| Crystal | Symmetry | Method | Volume at room temperature from a machine-learned potential including vibrational effects [Å³/atom] |
|---|---|---|---|
| monoclinic Cd$_{4}$Tm$_{2}$Zn$_{3}$ | C2/m | a learned potential, at 300 K with vibrations, on a structure that the potential relaxed and DFT didn't | 20.08 |